Calculated properties

Compound  Symmetry  Case  Functional  Result  measured
NaNpO5B  P6_3/mmc  -  DFT (r2SCAN)  calculated density 6.10 g/cm³; ΔE vs. competing phases 65 meV per atom; cohesive energy of the solid 5.92 eV atom⁻¹  -
Li2I2O8  P1  -  DFT (r2SCAN)  calculated density 3.58 g/cm³; ΔE vs. competing phases 82 meV per atom; cohesive energy of the solid 3.12 eV atom⁻¹  -
Sn16ICl8F55  P4mm  -  r2SCAN+rVV10  calculated density 4.10 g/cm³; ΔE vs. competing phases 25 meV per atom; cohesive energy of the solid 3.89 eV atom⁻¹  -
IrHfGe  P31m  ISPIN = 1  DFT (r2SCAN)  calculated density 14.93 g/cm³; cohesive energy of the solid 6.68 eV atom⁻¹; D(EF) 0.44 per eV per atom  -
LiNO3  R-3c  -  r2SCAN+rVV10  calculated density 2.49 g/cm³; ΔE vs. competing phases -278 meV per atom; cohesive energy of the solid 4.08 eV atom⁻¹  density = 2.38 g/cm³ (hexagonal)
ThN2H2  Pnma  -  r2SCAN+rVV10  calculated density 7.67 g/cm³; ΔE vs. competing phases -22 meV per atom; cohesive energy of the solid 5.22 eV atom⁻¹  ThN2H2 (R-3m): density = 7.01 g/cm³ (powder, X-ray density)
CsMoF4  Pmna  -  DFT-PBE  calculated density 4.33 g/cm³; ΔE vs. competing phases 88 meV per atom; cohesive energy of the solid 4.40 eV atom⁻¹  -
Na2Li6PtO6  R-3  -  DFT (r2SCAN)  calculated density 4.62 g/cm³; ΔE vs. competing phases 21 meV per atom; cohesive energy of the solid 3.99 eV atom⁻¹  -
NiSr2TlO5  P4/mmm  -  DFT (r2SCAN)  calculated density 7.16 g/cm³; cohesive energy of the solid 4.62 eV atom⁻¹; D(EF) 0.31 per eV per atom  -
V3Fe2MnO12  Cc  -  r2SCAN+U  calculated density 4.56 g/cm³  -
Al2Pd5La  I4/mmm  -  DFT-PBE  calculated density 8.91 g/cm³; ΔE vs. competing phases -12 meV per atom; cohesive energy of the solid 4.59 eV atom⁻¹; D(EF) 0.31 per eV per atom  -
FeO2H  Pca2_1  -  r2SCAN+U  calculated density 4.42 g/cm³; ΔE vs. competing phases 6 meV per atom  FeO2H (goethite (α), Pnma): density = 4264 kg/m³
HfZrO2  P-6  -  DFT (r2SCAN)  calculated density 9.87 g/cm³; ΔE vs. competing phases 29 meV per atom; cohesive energy of the solid 7.29 eV atom⁻¹; D(EF) 0.02 per eV per atom  -
As2F8  P1  -  r2SCAN+D4  calculated density 3.47 g/cm³  -
MgCa2Si2O7  P-42_1m  -  DFT (r2SCAN)  calculated density 2.97 g/cm³; cohesive energy of the solid 6.15 eV atom⁻¹  density = 2.94 g/cm³ (åkermanite)
BiInTe3  C2/m  -  r2SCAN+rVV10  calculated density 7.07 g/cm³; ΔE vs. competing phases 33 meV per atom; cohesive energy of the solid 2.85 eV atom⁻¹; D(EF) 0.15 per eV per atom  -
YAcSe2  R3m  -  DFT (r2SCAN)  calculated density 7.01 g/cm³; ΔE vs. competing phases 36 meV per atom; cohesive energy of the solid 5.21 eV atom⁻¹; D(EF) 0.28 per eV per atom  -
Al2MgSiP4  Cmc2_1  -  DFT (r2SCAN)  calculated density 2.30 g/cm³; ΔE vs. competing phases 40 meV per atom; cohesive energy of the solid 3.98 eV atom⁻¹  -
Ni3CrTiSi  R3m  -  DFT (r2SCAN)  calculated density 6.96 g/cm³; ΔE vs. competing phases 50 meV per atom; cohesive energy of the solid 4.97 eV atom⁻¹; D(EF) 0.51 per eV per atom  -
PbAg2SiS4  I-42m  -  DFT (r2SCAN)  calculated density 5.51 g/cm³; ΔE vs. competing phases 13 meV per atom; cohesive energy of the solid 3.66 eV atom⁻¹  -
Cu5O2(PO4)2  P-1  -  DFT (r2SCAN)  calculated density 4.63 g/cm³; ΔE vs. competing phases 3 meV per atom; cohesive energy of the solid 4.66 eV atom⁻¹  -
TlSr2I5  I4cm  -  DFT-PBE  calculated density 5.07 g/cm³; ΔE vs. competing phases 50 meV per atom; cohesive energy of the solid 2.89 eV atom⁻¹  TlSr2I5 (P21/c): density = 5.3 g/cm³ (single crystal, approximate, Eu-doped)
ScOs2Sb  Fm-3m  -  r2SCAN+rVV10  calculated density 14.14 g/cm³; ΔE vs. competing phases 346 meV per atom; cohesive energy of the solid 6.27 eV atom⁻¹; D(EF) 0.01 per eV per atom  -
Li2VO5P  C2/c  -  r2SCAN+U  calculated density 3.19 g/cm³; ΔE vs. competing phases 81 meV per atom  -